First-principles data

According to r²SCAN, T′-Pr2CuO4 (space group I4/mmm) (at 300 K) has a frequency at 50% cumulative lattice thermal conductivity for 100 nm grains of 113 1/cm and a frequency at 90% cumulative lattice thermal conductivity for 100 nm grains of 411 1/cm. According to r²SCAN, CoSbS3 (space group Pnma) (at 600 K) has a frequency at 50% cumulative lattice thermal conductivity for 100 nm grains of 105 1/cm and a frequency at 90% cumulative lattice thermal conductivity for 100 nm grains of 195 1/cm.